{"compound": "LaInO3", "space_group": "P2_1/m, #11", "method": "DFT-r2SCAN", "rms atomic displacement of lanthanum per Cartesian direction at 298 K [Å]": 0.076, "rms atomic displacement of indium per Cartesian direction at 298 K [Å]": 0.075, "rms atomic displacement of oxygen per Cartesian direction at 298 K [Å]": 0.093}
{"compound": "CuRhGeS4", "space_group": "Imma, #74", "method": "DFT-r2SCAN", "rms atomic displacement of copper per Cartesian direction at 298 K [Å]": 0.096, "rms atomic displacement of rhodium per Cartesian direction at 298 K [Å]": 0.059, "rms atomic displacement of germanium per Cartesian direction at 298 K [Å]": 0.076, "rms atomic displacement of sulfur per Cartesian direction at 298 K [Å]": 0.070}
{"compound": "KCuHfS3", "space_group": "Cmcm, #63", "method": "DFT-r2SCAN", "rms atomic displacement of potassium per Cartesian direction at 298 K [Å]": 0.143, "rms atomic displacement of copper per Cartesian direction at 298 K [Å]": 0.112, "rms atomic displacement of hafnium per Cartesian direction at 298 K [Å]": 0.088, "rms atomic displacement of sulfur per Cartesian direction at 298 K [Å]": 0.089}
{"compound": "RbCuO", "space_group": "I4/mmm, #139", "method": "DFT-r2SCAN", "rms atomic displacement of rubidium per Cartesian direction at 298 K [Å]": 0.140, "rms atomic displacement of copper per Cartesian direction at 298 K [Å]": 0.125, "rms atomic displacement of oxygen per Cartesian direction at 298 K [Å]": 0.135}